DFT results

## MnPaF6 (Fm-3m)
r²SCAN+U results
net magnetic moment μ: 0.75 μB per atom

## BaCd2CTe (P3m1), point defect Sb_Te, sublattice concentration 1/6
GGA-PBE results
cell length a: 4.379 Å
length of lattice vector c: 7.977 Å
average distance from the dopant site to its 7 nearest neighbors: 3.200 Å
volume change per atom: -0.457 %

## CaGe2S2 (P-3m1)
r²SCAN results
enthalpy of formation: -1.09 eV atom⁻¹

## zinc-blende ZnS (F-43m)
PBEsol on HSE06 bands+SOC results
directionally averaged electron mobility at 300 K: 459.0 cm2/V·s
μ_p at 300 K (isotropic average): 47.37 cm2/V·s
experiment: electron mobility 180 cm²/(V s) (sphalerite, 298 K), hole mobility 0.001 m²/(V s), or 10 cm²/(V s) (cubic, 298 K)

## TaSiC2 (R3m)
PET-OMat-S (machine-learned potential) results
B_0: 193 GPa

## intermetallic Mg2Zn (Fm-3m)
LDA results
density of states N(E) averaged over approximately E_F ± 0.2 eV: 0.469 states/eV per atom
average electron speed at the Fermi level: 9.277 10⁵ m/s
orientationally averaged unscreened plasma frequency: 7.510 eV
ρ_0λ averaged over transport directions: 8.955 10⁻¹⁶ Ω m²

## strontium ruthenium phosphide (SrRu2P2) (I4/mmm)
r²SCAN results
enthalpy of formation: -1.04 eV atom⁻¹

## U4C2N (R-3m)
r²SCAN results
density ρ: 15.00 g/cm^3
cohesive energy: 6.59 eV atom⁻¹
density of states at the Fermi level: 1.105 per eV per atom